Calculated properties

PBE run on SnGa [Aem2] finished: unit cell volume = 426.3 Å³, number of formula units Z = 8
PET-OMat-S (machine-learned potential) run on MgSnO2 [Pmc21] finished: unit cell volume = 139.9 Å³, number of atoms in the cell = 8